Calculated properties

β-vanadium oxysulfate, (1 0 0) facet, terminated by O (out of O3S), with O, V, O2S (out of O3S), O, O and O3S beneath by r²SCAN+U -> occupied surface-state level above the bulk VBM 0.83 eV, mean of the two principal surface stresses (tension positive) -0.1 N/m
triclinic dimagnesium diborate, (1 0 -1) facet, O-terminated, with Mg beneath by DFT-r2SCAN -> occupied surface-state level above the bulk VBM 0.51 eV, onset of empty surface states below the bulk CB edge 0.74 eV, mean of the two principal surface stresses (tension positive) 0.8 N/m
NiCN2 (nickel cyanamide) [No. 194], (10-10) facet, CN2-terminated, with 2 Ni beneath by DFT-r2SCAN -> occupied surface-state level above the bulk VBM 0.38 eV, onset of empty surface states below the bulk CB edge 0.13 eV, mean of the two principal surface stresses (tension positive) 0.8 N/m
SrGe2B2O8 [Pnma], (001) surface, ending in SrO3 over 2 B by DFT-r2SCAN -> occupied surface-state level above the bulk VBM 0.59 eV, mean of the two principal surface stresses (tension positive) -0.5 N/m